{"formula": "CsH8Pd2Rb3", "sg": "P-4", "case": "at p = 2 GPa", "xc": "HSE06+BSE", "excitation energy of the lowest-lying bright excitonic state [eV]": 3.366}
{"formula": "O6PdPtSe2", "sg": "P-1", "case": "uniaxial strain ∥ [001]: -1%", "xc": "HSE06+BSE", "excitation energy of the lowest-lying bright excitonic state [eV]": 2.352}
{"formula": "BaNiO3 (barium nickel trioxide)", "sg": "P63mc", "case": "(10-10) biaxial strain, ε = +2%", "xc": "HSE06+BSE", "excitation energy of the lowest-lying bright excitonic state [eV]": 2.668}
{"formula": "RuO4 (ruthenium tetraoxide)", "sg": "C2/c", "xc": "G0W0+BSE", "excitation energy of the lowest-lying bright excitonic state [eV]": 3.679}